Calculated properties

## TiAg2MgSe4(100) surface (space group I-4), 14.8 Å film
PBEsol results
surface energy: 0.29 J/m2